{"compound": "Ge₂Se₃", "space_group": "R3̄m", "method": "r²SCAN+rVV10", "spectral width of the indefinite-permittivity range [eV]": 0.30, "mean interband ε″ (800–2500 nm)": 14}
{"compound": "rubidium vanadium oxide RbVO₃", "space_group": "Pbcm", "method": "r2SCAN", "cv at 298 K [J/(g K)]": 0.520}
{"compound": "intermetallic Ba₄IrCuZn₂(0001)", "space_group": "P6̄m2", "system": "terminated by Ba over CuZn", "method": "r²SCAN+rVV10", "work function [eV]": 2.57}
{"compound": "ordered Ge₀.₁Si₀.₉", "space_group": "I4̄", "method": "GFN1-xTB (tight binding)", "mh* (harmonic average over directions) [m_0]": 0.281, "Hill-averaged shear modulus GH [GPa]": 45.46, "Young's modulus (Voigt–Reuss–Hill average) [GPa]": 115.2, "single-crystal elastic constant C11 [GPa]": 134.8, "single-crystal elastic constant C12 [GPa]": 52.05}